{"formula": "NbW3Si8", "sg": "Pmmm", "xc": "SCAN", "unit cell volume (12 atoms) [Å³]": 163.1}
{"formula": "La3SnS6", "sg": "Cmc21", "xc": "r²SCAN+rVV10", "volume of the conventional unit cell [Å³]": 1061, "number of formula units Z": 4}
{"formula": "FeCo2Ru5", "sg": "Cmmm", "xc": "SevenNet-0 (machine-learned potential)", "remark": "not the ground state; doubtful: it relaxed to a cell whose proportions differ from the given one's by over 8%", "unit cell volume (Z = 2) [Å³]": 203.9, "volume per atom [Å³]": 12.74}
{"formula": "Mg4PbSi", "sg": "R3m", "xc": "MACE-MPA-0 (machine-learned potential)", "unit cell volume (hexagonal axes, 18 atoms) [Å³]": 434.7, "volume per atom [Å³]": 24.15}
{"formula": "Li2WO3(TeO3)", "sg": "P21/c", "xc": "RPBE", "conventional cell volume (Z = 4) [Å³]": 540.4}
{"formula": "Rb2BaNb2O7", "sg": "C2/m", "xc": "r²SCAN", "volume of the conventional unit cell [Å³]": 372.0, "number of formula units Z": 2}
{"formula": "Au2ZnSnO4", "sg": "P-3m1", "xc": "DFT-LDA", "unit-cell volume (Z = 1) [Å³]": 106.8, "volume per atom [Å³]": 13.36}
{"formula": "Fe3NiZnB4", "sg": "Imm2", "xc": "r²SCAN", "unit-cell volume (18 atoms) [Å³]": 156.1, "volume per atom [Å³]": 8.670}
{"formula": "Hg4Cu", "sg": "I4/mmm", "xc": "DFT-LDA", "cell volume V [Å³]": 194.8, "number of formula units Z": 2}
{"formula": "Ni2GeO6", "sg": "C2/m", "xc": "LDA+U", "unit cell volume (18 atoms) [Å³]": 172.1}
{"formula": "W2O5I2", "sg": "Fmm2", "xc": "r²SCANh", "cell volume [Å³]": 730.4, "number of atoms in the cell": 36}
{"formula": "Al5P4As", "sg": "I-4", "xc": "r²SCAN", "volume of the unit cell (20 atoms) [Å³]": 418.6}
{"formula": "Sr2GeP2", "sg": "P21/c", "xc": "r²SCAN+rVV10", "volume of the conventional unit cell [Å³]": 514.6, "number of formula units Z": 4}
{"formula": "Ti3Ge3Sb2S", "sg": "Cmme", "xc": "r²SCAN", "unit cell volume [Å³]": 643.7, "number of atoms in the cell": 36, "volume per atom [Å³]": 17.88}
{"formula": "SnGeBi2Se5", "sg": "R3m", "xc": "rVV10", "volume of the conventional unit cell (hexagonal axes, Z = 3) [Å³]": 787.9}
{"formula": "LiAgSiSSe2", "sg": "P21", "xc": "r²SCAN", "unit cell volume [Å³]": 269.7, "number of formula units Z": 2}
{"formula": "Ca15BeZrO3(SeO3)15", "sg": "P1", "xc": "r²SCANh", "cell volume [Å³]": 1110, "number of formula units Z": 1}
{"formula": "CsAg2TlSe2", "sg": "P-3m1", "xc": "PET-OMat-S (machine-learned potential)", "cell volume V (6 atoms) [Å³]": 181.6, "volume per atom [Å³]": 30.26}
{"formula": "Fr2NbSeICl4", "sg": "I4mm", "xc": "GGA-PBEsol", "unit cell volume [Å³]": 615.9, "number of atoms in the cell": 18, "volume per atom [Å³]": 34.22}
{"formula": "Mo6PbS8", "sg": "R-3", "xc": "PET-OMat-S (machine-learned potential)", "cell volume (hexagonal axes) [Å³]": 866.9, "number of atoms in the cell": 45}
{"formula": "UCo2Ge2", "sg": "P4/mmm", "xc": "r²SCAN", "remark": "doubtful", "unit cell volume [Å³]": 159.5, "number of atoms in the cell": 10}
{"formula": "Sc3Zr6C8", "sg": "P3m1", "xc": "r²SCAN", "unit cell volume [Å³]": 236.8, "number of atoms in the cell": 17}
{"formula": "MgIn9", "sg": "P2/m", "xc": "r²SCAN+rVV10", "unit cell volume (10 atoms) [Å³]": 253.5}
{"formula": "Heusler Co2TiGa", "xc": "r²SCANh", "volume of the conventional unit cell [Å³]": 199.7, "number of formula units Z": 4}
{"formula": "NiRu2", "sg": "P-3m1", "xc": "SG4", "volume of the unit cell [Å³]": 37.77, "number of atoms in the cell": 3}
{"formula": "InAl3Sb4", "sg": "Pmm2", "xc": "r²SCAN", "unit cell volume (8 atoms) [Å³]": 246.1}
{"formula": "Mg3Zn3S2Te4", "sg": "Cm", "xc": "r²SCAN", "unit cell volume [Å³]": 658.6, "number of formula units Z": 2}
{"formula": "Cs2AuH5", "sg": "I4mm", "xc": "SevenNet-l3i5 (machine-learned potential)", "unit cell volume [Å³]": 368.4, "number of atoms in the cell": 16}
{"formula": "UAu2", "sg": "P6/mmm", "xc": "r²SCAN", "unit cell volume [Å³]": 62.73, "number of formula units Z": 1}
{"formula": "PdAuCu2Sn2", "sg": "I4mm", "xc": "PET-OMAD-S (machine-learned potential)", "volume of the conventional unit cell (12 atoms) [Å³]": 203.6}
{"formula": "MnFeSi", "sg": "P63/mmc", "xc": "MACE-MPA-0 (machine-learned potential)", "unit cell volume [Å³]": 68.00, "number of formula units Z": 2, "volume per atom [Å³]": 11.33}
{"formula": "Tl3AuO6", "sg": "P-1", "xc": "r²SCANh", "cell volume [Å³]": 135.0, "number of atoms in the cell": 10}